At the r2SCAN+rVV10 level, the Mo2N(101)–Ag(001) interface shows a W_sep of 2.01 J/m2, a work of adhesion W_ad (at most 2γ_metal) of 2.01 J/m2, a θ_c of 56 degrees and a separation between the metal and substrate slabs of 2.03 angstrom. According to r2SCAN+rVV10, a rhombohedral Y2C(0001)/orthorhombic MoO3(100) junction (remark: this method failed a lab check: work of separation) has a W_sep of 4.15 J/m2. At the r2SCAN+rVV10 level, a monoclinic ZnV2O6(10-1)/tetragonal TlInTe2(100) junction shows a W_sep of 0.35 J/m2, a shortest interfacial contact distance of 2.63 angstrom and a potential step due to the interface dipole of 0.21 eV. According to r2SCAN+rVV10, a cubic BeS(110)/trigonal SnSe2(0001) junction has a W_sep of 0.24 J/m2, a shortest interfacial contact distance of 3.57 angstrom and a potential step due to the interface dipole of 0.02 eV. At the r2SCAN+rVV10 level, Fm-3m TiC(100) on I-42d AgGaS2(110) (remark: this method failed a lab check: work of separation) shows a W_sep of 0.68 J/m2. At the r2SCAN+rVV10 level, a cubic PtAl(100)/TaN(10-11) [P-62m] junction shows a W_sep of 2.49 J/m2, a shortest interfacial contact distance of 1.86 angstrom and a contact potential difference of 0.496 eV. According to r2SCAN+rVV10, a trigonal Sc2C(0001)/hexagonal V2AlC(0001) junction has a W_sep of 3.19 J/m2, a shortest interfacial contact distance of 2.85 angstrom and a contact potential difference of -0.694 eV. At the r2SCAN+rVV10 level, a cubic SrZrO3(110)/hexagonal CaIn2P2(10-10) junction shows a W_sep of 0.49 J/m2, a shortest interfacial contact distance of 2.20 angstrom and a potential step due to the interface dipole of -0.52 eV. At the r2SCAN+rVV10 level, a tetragonal AlInP2(112) [zincblende (110)]/cubic SiGe(110) junction, fit 2 shows a W_sep of 2.47 J/m2 and a shortest interfacial contact distance of 2.27 angstrom. At the r2SCAN+rVV10 level, a face-centered cubic Au(110)/hexagonal InN(11-20) junction (remark: this method failed a lab check: work of separation) shows a W_sep of 1.70 J/m2. According to r2SCAN+rVV10, W(110) on MoC(10−10) (tungsten carbide structure) has a W_sep of 6.13 J/m2, a work of adhesion W_ad (at most 2γ_metal) of 6.13 J/m2, a θ_c of 56 degrees and a separation between the metal and substrate slabs of 1.56 angstrom. At the r2SCAN+rVV10 level, an orthorhombic CoB(210)/orthorhombic MoO3(100) junction (remark: this method failed a lab check: work of separation) shows a W_sep of 1.09 J/m2. At the r2SCAN+rVV10 level, a hexagonal PbI2(0001)/cubic CdS(110) junction shows a W_sep of 0.219 J/m2, a shortest interfacial contact distance of 3.42 angstrom and a potential step due to the interface dipole of -0.376 eV. At the r2SCAN+rVV10 level, Pnma TiB(001) on I4/mcm RbN3(001) (remark: this method failed a lab check: work of separation) shows a W_sep of 2.94 J/m2. According to r2SCAN+rVV10, a hexagonal TaB2(10-12)/tetragonal CuAlS2(110) junction (remark: this method failed a lab check: work of separation) has a W_sep of 1.85 J/m2. At the r2SCAN+rVV10 level, a cubic YNiBi(100)/tetragonal BiOI(001) junction shows a W_sep of 0.70 J/m2 and a shortest interfacial contact distance of 2.64 angstrom. According to r2SCAN+rVV10, the NiSi2(111)–La(001) interface (remark: this method failed its lab check) has a W_sep of 3.09 J/m2, a work of adhesion W_ad (at most 2γ_metal) of 1.68 J/m2 and a θ_c of 0 degrees. At the r2SCAN+rVV10 level, a monoclinic MgWO4(110)/SiO2(001) [P4_12_12] junction, fit 2 shows a W_sep of 1.93 J/m2, a shortest interfacial contact distance of 1.62 angstrom and a potential step due to the interface dipole of -0.169 eV. According to r2SCAN+rVV10, a corundum-type Mg4Nb2O9(0001)/cubic InAs(111)A junction has a W_sep of 1.01 J/m2, a shortest interfacial contact distance of 2.39 angstrom and a potential step due to the interface dipole of -1.58 eV. According to r2SCAN+rVV10, R32 Ni3Se2(10-11) on P21/m ZrTe3(001) has a W_sep of 0.54 J/m2, a shortest interfacial contact distance of 2.61 angstrom and a contact potential difference of -0.22 eV. According to r2SCAN+rVV10, R3m GeTe(11-20) on R-3c NaNO3(10-14) has a W_sep of 0.229 J/m2, a shortest interfacial contact distance of 2.87 angstrom and a potential step due to the interface dipole of 0.119 eV. At the r2SCAN+rVV10 level, a hexagonal SrP(10-10)/tetragonal Rb2HgO2(001) junction shows a W_sep of 0.46 J/m2, a shortest interfacial contact distance of 2.50 angstrom and a potential step due to the interface dipole of 2.69 eV. At the r2SCAN+rVV10 level, a hexagonal BN(0001)/rhombohedral Ca2PI(0001) junction shows a W_sep of 0.161 J/m2, a shortest interfacial contact distance of 3.52 angstrom and a potential step due to the interface dipole of -0.0912 eV. According to r2SCAN+rVV10, a NaCl-type KH(100)/cubic BaSnO3(110) junction, fit 2 has a W_sep of 0.517 J/m2, a shortest interfacial contact distance of 2.62 angstrom and a potential step due to the interface dipole of -1.29 eV. At the r2SCAN+rVV10 level, the CdF2(111)–Pd(001) interface (remark: this method failed a lab check: a work of adhesion's change between two substrates) shows a W_sep of 0.88 J/m2, a work of adhesion W_ad (at most 2γ_metal) of 0.88 J/m2 and a θ_c of 126 degrees. At the r2SCAN+rVV10 level, a hexagonal Ti(0001)/6H SiC(10-10) junction (remark: this method failed a lab check: work of separation) shows a W_sep of 5.22 J/m2. At the r2SCAN+rVV10 level, a cubic AlP(110)/B1 LiH(100) junction shows a W_sep of 0.771 J/m2, a shortest interfacial contact distance of 1.69 angstrom and a potential step due to the interface dipole of 2.15 eV. According to r2SCAN+rVV10, C2/c ZnSiO3(110) on Fm-3m HfO2(111) has a W_sep of 1.35 J/m2, a shortest interfacial contact distance of 1.90 angstrom and a potential step due to the interface dipole of 0.23 eV. At the r2SCAN+rVV10 level, a SnSe(010) [Cmcm]/orthorhombic SrHfO3(010) junction shows a W_sep of 0.959 J/m2, a shortest interfacial contact distance of 2.69 angstrom and a potential step due to the interface dipole of 0.421 eV. According to r2SCAN+rVV10, Pm-3m K3OI(110) on Pnma Ca3AsN(100) has a W_sep of 0.819 J/m2, a shortest interfacial contact distance of 2.12 angstrom and a potential step due to the interface dipole of -1.55 eV. At the r2SCAN+rVV10 level, Pm-3m TiRe(110) on Fm-3m MgS(100) (remark: this method failed a lab check: work of separation) shows a W_sep of 1.47 J/m2. At the r2SCAN+rVV10 level, P42/nmc ZrO2(001) on R-3m NiCl2(0001) shows a W_sep of 0.229 J/m2, a shortest interfacial contact distance of 3.10 angstrom and a potential step due to the interface dipole of 0.0847 eV.